Formula & Symmetry & Functional & Result \\
\hline
Cs3AcU2Te6 (cesium actinium uranium telluride) & No. 12 & r2SCAN+rVV10 & m*_h,a 6.2 mₑ; b-axis hole mass m_h,b 6.6 mₑ \\
Sr3NiOs2O9 (strontium nickel osmium oxide) & No. 164 & r2SCAN+U & valence-band hole effective mass within the ab plane 1.8 mₑ \\